Calculated properties

SrBeBiH (space group R-3m) by G0W0 from r2SCAN (with r2SCAN's spin-orbit coupling added) → theoretical lowest direct G₀W₀ quasiparticle gap including SOC 1.30 eV, theoretical ΔE_g (direct minus fundamental, SOC-corrected G0W0) 0.41 eV
uranium(VI) oxide (UO3) (space group C2/c) by G0W0 from r2SCAN (with r2SCAN's spin-orbit coupling added) → theoretical lowest direct G₀W₀ quasiparticle gap including SOC 3.86 eV, theoretical ΔE_g (direct minus fundamental, SOC-corrected G0W0) 0.07 eV
sillenite Bi12TiO20 by G0W0 from r2SCAN (with r2SCAN's spin-orbit coupling added) → theoretical lowest direct G₀W₀ quasiparticle gap including SOC 3.79 eV, theoretical ΔE_g (direct minus fundamental, SOC-corrected G0W0) 0.27 eV
bismuth tetroxide (BiO2) (space group C2/c) by G0W0 from r2SCAN (with r2SCAN's spin-orbit coupling added) → theoretical lowest direct G₀W₀ quasiparticle gap including SOC 2.62 eV, theoretical ΔE_g (direct minus fundamental, SOC-corrected G0W0) 0.10 eV
C40 molybdenum disilicide by G0W0 from r2SCAN (with r2SCAN's spin-orbit coupling added) → theoretical lowest direct G₀W₀ quasiparticle gap including SOC 0.75 eV, theoretical ΔE_g (direct minus fundamental, SOC-corrected G0W0) 0.54 eV
YAlO3 (space group Pnma) by G0W0 from r2SCAN (with r2SCAN's spin-orbit coupling added) → theoretical lowest direct G₀W₀ quasiparticle gap including SOC 8.35 eV, theoretical ΔE_g (direct minus fundamental, SOC-corrected G0W0) 0.00 eV
Zn4Sb2Te3 (space group P222_1) by G0W0 from r2SCAN (with r2SCAN's spin-orbit coupling added) → theoretical lowest direct G₀W₀ quasiparticle gap including SOC 1.88 eV, theoretical ΔE_g (direct minus fundamental, SOC-corrected G0W0) 0.18 eV
RaSi2O5 (space group C2/c) by G0W0 from r2SCAN (with r2SCAN's spin-orbit coupling added) → theoretical lowest direct G₀W₀ quasiparticle gap including SOC 7.63 eV, theoretical ΔE_g (direct minus fundamental, SOC-corrected G0W0) 0.00 eV